Within r²SCAN, Zn₂SeS (space group P3m1) is found to have a powder d_eff of 8.04 pm/V, a largest second-harmonic generation d coefficient for all-parallel polarisations of 17.2 pm/V and a Miller's rule coefficient Δ of 0.071 pm/V.

TiZr₃O₈ (space group I-42m) was studied in r²SCAN, where its powder d_eff equals 0.30 pm/V, its largest second-harmonic generation d coefficient for all-parallel polarisations equals 0.41 pm/V and its Miller's rule coefficient Δ equals 0.004 pm/V.

Within r²SCAN, AuAsO₄ (space group I-4) is found to have a powder d_eff of 17.5 pm/V, a largest second-harmonic generation d coefficient for all-parallel polarisations of 23.9 pm/V and a Miller's rule coefficient Δ of 0.367 pm/V.

Cd₃MgO₄ (space group P-43m) was studied in r²SCAN, where its powder d_eff equals 26.7 pm/V, its largest second-harmonic generation d coefficient for all-parallel polarisations equals 36.4 pm/V, its RI equals 2.203 and its Miller's rule coefficient Δ equals 0.467 pm/V.

TiCaSrO₄ (space group I4mm) was studied in r²SCAN, where its powder d_eff equals 1.24 pm/V, its largest second-harmonic generation d coefficient for all-parallel polarisations equals 1.47 pm/V and its Miller's rule coefficient Δ equals 0.027 pm/V.

Within r²SCAN, TaCu₃Se₃S (space group R3m) is found to have a powder d_eff of 7.47 pm/V, a largest second-harmonic generation d coefficient for all-parallel polarisations of 10.2 pm/V and a Miller's rule coefficient Δ of 0.047 pm/V.